DFT results

When a (210) slab of CuHfGe (Pnma) is calculated with RPBE, the adsorption energy of C by RPBE is 2.47 eV.